Simulation summary

PET-OMAD-S (machine-learned potential) predicts that In2PbC in P63/mmc has a unit cell volume of 165.1 Å³, a number of formula units Z of 2 and a volume per atom of 20.64 Å³. PBEsol gives Cu2InScO4 in P-31m a conventional cell volume (24 atoms) of 320.3 Å³. r2SCAN+rVV10 predicts that C6H12Cl2HgN4Se3 in P-1 has a conventional cell volume (56 atoms) of 730.3 Å³. r2SCAN-L predicts that Ba3ThSe7 in Imm2 has a cell volume V of 702.9 Å³ and a number of formula units Z of 2. PET-OMat-S (machine-learned potential) gives Ti4Pd4Zn in I4/mmm a conventional cell volume (18 atoms) of 280.7 Å³. PET-OMat-S (machine-learned potential) gives LaBi2TiO6 in R3 a unit-cell volume (hexagonal axes, 30 atoms) of 455.4 Å³. r²SCAN predicts that Mg2FeNi5B2 in P4/mbm has a unit cell volume of 216.6 Å³ and a number of formula units Z of 2. optB88-vdW predicts that Sn2Si3C4Ge in R3m has a unit cell volume (hexagonal axes) of 456.6 Å³ and a number of atoms in the cell of 30. PBE gives InAlN2 in P3m1 a unit cell volume of 159.2 Å³, a number of formula units Z of 3 and a volume per atom of 13.27 Å³. SevenNet-0 (machine-learned potential) predicts that Ta4CdC2As in P-6m2 has a volume of the conventional unit cell of 122.3 Å³ and a number of formula units Z of 1. r²SCAN predicts that Sc2InAl in I4/mmm has a unit cell volume of 166.3 Å³ and a number of formula units Z of 2. SevenNet-0 (machine-learned potential) gives K4OBr2 in I4/mmm a unit cell volume (14 atoms) of 461.9 Å³.